Task: estimate the DFT (PBE) result for Li5CdAg6Sn4 (Fmm2).
Answer: unit-cell volume (64 atoms) 1210 Å³ and volume per atom 18.90 Å³

Task: estimate the r2SCAN meta-GGA result for Rb2MoCl6 (Fm-3m).
Answer: unit-cell volume (36 atoms) 1007 Å³ and volume per atom 27.96 Å³